Ti10Hg7N6 [No. 160] by PBEsol => D_calc 9.98 g cm⁻³, E_compound − E_competing phases 20 meV per atom, total DOS at the Fermi energy 0.51 per eV per atom